Computed values

compound & space group & method & result \\
\hline
ZnCN2 & C2/m & PET-OMat-S (machine-learned potential) & unit cell volume (8 atoms) 88.23 Å³ \\
orthorhombic ordered WS$_{0.5}$Se$_{1.5}$ & Pmn2$_1$ & rev-vdW-DF2 & unit cell volume 239.9 Å³; number of atoms in the cell 12; volume per atom 19.99 Å³ \\
orthorhombic BaSr$_7$Pd$_2$Au$_6$ & Fmm2 & MACE-MPA-0 (machine-learned potential) & unit cell volume 1939 Å³; number of atoms in the cell 64 \\
rhombohedral WSi$_4$C$_5$ & R3m & GFN1-xTB (tight binding) & unit cell volume (hexagonal axes) 352.8 Å³; number of formula units Z 3; volume per atom 11.76 Å³ \\
trigonal TeSbBr & P3m1 & rev-vdW-DF2 & unit cell volume (3 atoms) 99.15 Å³ \\
Na10CaIn8TiS20 & P2 & HSE06 & unit cell volume (Z = 1) 832.0 Å³ \\
monoclinic InBiSb$_2$S$_3$Te$_3$ & Pm & SevenNet-0+D3(BJ) (machine-learned potential) & unit cell volume 278.9 Å³; number of formula units Z 1; volume per atom 27.89 Å³ \\
orthorhombic ScCdSn & Cmcm & PBEsol & unit cell volume (12 atoms) 260.6 Å³ \\
orthorhombic PbSnS$_2$ & Pmc2$_1$ & r2SCAN+rVV10 & unit cell volume (8 atoms) 201.7 Å³ \\
CoPt2Fe & I-4m2 & EAM (force field) & unit cell volume 102.6 Å³; number of atoms in the cell 8; volume per atom 12.83 Å³ \\
orthorhombic ordered Mg$_{0.5}$Zn$_{0.5}$F$_2$ & Cmmm & PBE & unit cell volume 141.3 Å³; number of atoms in the cell 12 \\
monoclinic NaLi$_3$Be$_2$Te$_3$S & Cm & PET-MAD-S 1.6 (machine-learned potential) & unit cell volume 427.0 Å³; number of formula units Z 2; volume per atom 21.35 Å³ \\